DFT (r2SCAN) run on Zr6FeGa2 (P-62m) finished: cell volume V = 179.2 Å³, number of atoms in the cell = 9
Tersoff (force field) run on wurtzite BeO (P63mc) finished: cell volume V = 29.66 Å³, number of formula units Z = 2, volume per atom = 7.415 Å³
r²SCANh run on aluminum niobate (I41md) finished: cell volume V (Z = 4) = 245.5 Å³
DFT (PBE) run on C15 MgZn2 finished: cell volume V (24 atoms) = 401.1 Å³, volume per atom = 16.71 Å³
SevenNet-l3i5 (machine-learned potential) run on Ag5Ta (P4/mmm) finished: cell volume V (Z = 1) = 107.8 Å³, volume per atom = 17.96 Å³
PBE+D3 run on As2Ga4PSb (P1) finished: cell volume V = 192.7 Å³, number of formula units Z = 1, volume per atom = 24.09 Å³
DFT (r2SCAN) run on Ba2AuIn7 (P-4m2) finished: cell volume V = 291.6 Å³, number of formula units Z = 1
vdW-DF-C09 run on stannite Cu2GeHgS4 finished: cell volume V = 320.6 Å³, number of formula units Z = 2
SevenNet-l3i5 (machine-learned potential) run on FePt8Ru3 (C2/m) (remark: not the ground state) finished: cell volume V (Z = 2) = 358.5 Å³
DFT (r2SCAN) run on tungsten (Im-3m) finished: cell volume V = 31.45 Å³, number of atoms in the cell = 2
rVV10 run on Co3GaSc2 (R-3m) finished: cell volume V (hexagonal axes) = 258.3 Å³, number of atoms in the cell = 18
DFT (r2SCAN) run on Ba4BiO8Ta (Cmmm) finished: cell volume V (Z = 2) = 497.3 Å³, volume per atom = 17.76 Å³
DFT (PBE) run on antiperovskite Ca3OSn (Pm-3m) finished: cell volume V = 114.9 Å³, number of formula units Z = 1, volume per atom = 22.98 Å³
DFT (r2SCAN) run on As12Ge8P4WZn7 (P1) finished: cell volume V (Z = 1) = 704.0 Å³
PBE+D3 run on Ti2GaN (P63/mmc) finished: cell volume V = 101.0 Å³, number of atoms in the cell = 8
r²SCAN+D3 run on chalcopyrite ZnSnAs2 (I-42d) finished: cell volume V (16 atoms) = 398.1 Å³
r²SCAN+SOC run on Ta2CuAl3 (R-3m) finished: cell volume V (hexagonal axes) = 267.1 Å³, number of atoms in the cell = 18
PBE+D3(BJ) run on GePtS2Se2 (P3m1) finished: cell volume V (Z = 2) = 241.1 Å³
MACE-MPA-0 (machine-learned potential) run on BaCaHf2O6 (P4/mmm) finished: cell volume V = 143.3 Å³, number of formula units Z = 1, volume per atom = 14.33 Å³
SevenNet-0 (machine-learned potential) run on PdSe2Sr (Cmcm) finished: cell volume V (16 atoms) = 419.1 Å³
r²SCAN+rVV10 run on gallium (R-3m) finished: cell volume V (hexagonal axes) = 54.42 Å³, number of atoms in the cell = 3
HISS run on Rh2Pt2Ni3Al7 (P4/mmm) finished: cell volume V = 178.7 Å³, number of formula units Z = 1
MS2 run on AlB2-type titanium diboride (P6/mmm) finished: cell volume V = 25.38 Å³, number of atoms in the cell = 3
PET-OMAD-S (machine-learned potential) run on Mg2SeTe (R-3m) finished: cell volume V (hexagonal axes) = 274.9 Å³, number of formula units Z = 3
rev-vdW-DF2 run on BInN2 (P-6m2) finished: cell volume V = 60.94 Å³, number of atoms in the cell = 4
MS2 run on Cd5SSe2Te2 (Imm2) finished: cell volume V = 604.2 Å³, number of formula units Z = 2
r²SCAN+D3(BJ) run on SrTiO3 (P63/mmc) finished: cell volume V = 366.3 Å³, number of atoms in the cell = 30, volume per atom = 12.21 Å³
EAM (force field) run on MoTi2 (P-3m1) finished: cell volume V (Z = 1) = 51.63 Å³
GFN1-xTB (tight binding) run on CSi7 (R3) finished: cell volume V (hexagonal axes, 24 atoms) = 416.2 Å³
DFT (r2SCAN) run on C3Co2La3 (Pm) finished: cell volume V = 578.6 Å³, number of formula units Z = 4
DFT (r2SCAN) run on magnesium germanium nitride (I-42d) finished: cell volume V = 187.5 Å³, number of atoms in the cell = 16
DFT (PBEsol) run on AsSe3Sn4 (R-3m) finished: cell volume V (hexagonal axes, 24 atoms) = 610.6 Å³, volume per atom = 25.44 Å³